First-principles data

Formula	Symmetry	Method	Unit-cell volume [Å³]	Number of atoms in the cell
PTaC2	P3m1	DFT-PBE	116.5	8